DFT results

Q: What does r2SCAN+rVV10 with HSE06 band edges give for a CoGa<sub>3</sub>(111) contact to CaI<sub>2</sub>(0001) (remark: this method failed a lab check: a barrier's change between two metals on one substrate)?
A: The Schottky barrier Φ<sub>n</sub> is 1.24 eV and the Schottky barrier Φ<sub>p</sub> is 3.04 eV.

Task: estimate the r2SCAN+rVV10 with HSE06 band edges result for a FeNi(100) contact to Si<sub>2</sub>CN<sub>4</sub>(100) (remark: this method failed a lab check: a barrier's change between two metals on one substrate).
Answer: Schottky barrier Φ<sub>n</sub> 3.31 eV and Schottky barrier Φ<sub>p</sub> 2.46 eV

Task: estimate the r2SCAN+rVV10 with HSE06 band edges result for I4/mmm WSi2(110) on P63mc ZnS(0001)A [4H polytype] (remark: this method failed a lab check: a barrier's change between two metals on one substrate).
Answer: Schottky barrier Φ<sub>n</sub> 2.34 eV and Schottky barrier Φ<sub>p</sub> 1.10 eV

Task: estimate the r2SCAN+rVV10 with HSE06 band edges result for a ZrRh<sub>3</sub>(111) contact to Rb<sub>2</sub>O(111) (remark: this method failed a lab check: a barrier's change between two metals on one substrate).
Answer: Schottky barrier Φ<sub>n</sub> 2.02 eV and Schottky barrier Φ<sub>p</sub> 0.725 eV

Task: estimate the r2SCAN with hybrid band edges result for amorphous B2Sr2O5 on GaN (remark: a learned potential made the glass; this method failed a lab check: barrier for electrons).
Answer: conduction-band offset ΔE<sub>c</sub> (insulator relative to the semiconductor) 2.398 eV

Task: estimate the r2SCAN+rVV10 with HSE06 band edges result for a CuTe(001) contact to BaCu<sub>2</sub>O<sub>2</sub>(112) (remark: this method failed a lab check: a barrier's change between two metals on one substrate).
Answer: Schottky barrier Φ<sub>n</sub> 1.55 eV and Schottky barrier Φ<sub>p</sub> 1.04 eV

Q: What does r2SCAN+rVV10 with HSE06 band edges give for an In(101) contact to orthorhombic CaSnO<sub>3</sub>(010) (remark: this method failed a lab check: a barrier's change between two metals on one substrate)?
A: The Schottky barrier Φ<sub>n</sub> is 0.976 eV and the Schottky barrier Φ<sub>p</sub> is 3.23 eV.

Task: estimate the r2SCAN with hybrid band edges result for amorphous Y<sub>0.6</sub>Al<sub>0.4</sub>O<sub>1.5</sub>/4H-SiC (remark: a learned potential made the glass; this method failed a lab check: barrier for electrons).
Answer: conduction-band offset ΔE<sub>c</sub> (insulator relative to the semiconductor) 0.759 eV